Hf<sub>5</sub>Mn<sub>4</sub>Pd (space group P4/mmm, no. 123)
functional: r²SCAN
E above hull: 103 meV/atom
atomisation energy per atom: 5.05 eV/atom
D(E<sub>F</sub>): 0.58 per eV per atom
Sommerfeld parameter γ from the bare DOS at E<sub>F</sub>: 13.7 mJ/(mol K²)
density ρ: 11.88 g cm⁻³
formation energy with SOC: -0.175 eV/atom

MgPd<sub>6</sub>Pt<sub>5</sub> (space group Cmmm, no. 65)
functional: r²SCAN
E above hull: 31 meV/atom
atomisation energy per atom: 4.76 eV/atom
D(E<sub>F</sub>): 1.22 per eV per atom
Sommerfeld parameter γ from the bare DOS at E<sub>F</sub>: 34.4 mJ/(mol K²)
density ρ: 15.04 g cm⁻³
formation energy with SOC: -0.203 eV/atom

Ba<sub>2</sub>SbTe<sub>5</sub> (space group I4mm, no. 107)
functional: r2SCAN+rVV10
E above hull: 110 meV/atom
atomisation energy per atom: 3.48 eV/atom
D(E<sub>F</sub>): 0.25 per eV per atom
Sommerfeld parameter γ from the bare DOS at E<sub>F</sub>: 4.72 mJ/(mol K²)
density ρ: 5.71 g cm⁻³
formation energy with SOC: -1.010 eV/atom

YCoGe (space group Pnma, no. 62)
functional: r²SCAN
50 K vibrational entropy: 7.2 J/(mol K)
100 K vibrational entropy: 30.6 J/(mol K)
200 K vibrational entropy: 71.4 J/(mol K)
298 K vibrational entropy: 99.0 J/(mol K)
600 K vibrational entropy: 149.7 J/(mol K)
1000 K vibrational entropy: 187.8 J/(mol K)

olivine LiFeAsO<sub>4</sub> (space group Pnma, no. 62)
functional: r2SCAN+U
constant-volume heat capacity at 50 K: 18.2 J/(mol K)
constant-volume heat capacity at 100 K: 55.3 J/(mol K)
constant-volume heat capacity at 200 K: 105.0 J/(mol K)
constant-volume heat capacity at 298 K: 130.9 J/(mol K)
constant-volume heat capacity at 600 K: 159.6 J/(mol K)
constant-volume heat capacity at 1000 K: 168.7 J/(mol K)

Sc<sub>4</sub>GeCBi (space group Cmcm, no. 63)
functional: r²SCAN
E above hull: 20 meV/atom
atomisation energy per atom: 5.11 eV/atom
D(E<sub>F</sub>): 0.69 per eV per atom
Sommerfeld parameter γ from the bare DOS at E<sub>F</sub>: 11.41 mJ/(mol K²)
density ρ: 5.50 g cm⁻³
formation energy with SOC: -0.828 eV/atom

Na<sub>2</sub>BaTiO<sub>4</sub> (space group I-42m, no. 121)
functional: r²SCAN
50 K vibrational entropy: 19.2 J/(mol K)
100 K vibrational entropy: 60.0 J/(mol K)
200 K vibrational entropy: 136.8 J/(mol K)
298 K vibrational entropy: 196.8 J/(mol K)
600 K vibrational entropy: 320.0 J/(mol K)
1000 K vibrational entropy: 418.4 J/(mol K)

Sr2CdZn4Sn3 (space group P-4m2)
functional: r²SCAN
E above hull: 13 meV/atom
atomisation energy per atom: 2.43 eV/atom
D(E<sub>F</sub>): 0.28 per eV per atom
Sommerfeld parameter γ from the bare DOS at E<sub>F</sub>: 6.7 mJ/(mol K²)
density ρ: 6.34 g cm⁻³
formation energy with SOC: -0.396 eV/atom